Computed values

Within PBEsol, orthorhombic BiSr₈Sb₃O₂ in Amm2, #38 (remark: doubtful: a reported test of magnetic order or of stability may not show what is said of it) is found to have an enthalpy of mixing ΔH_mix from the I4/mmm end members Sr₄Bi₂O and Sr₄Sb₂O of -1.065 meV per atom.